PBE gives Ti3InN (Pm-3m) a unit cell volume of 74.05 Å³ and a number of atoms in the cell of 5.
rev-vdW-DF2 predicts that VMoSeTe3 (P3m1) has a cell volume of 143.6 Å³ and a number of atoms in the cell of 6.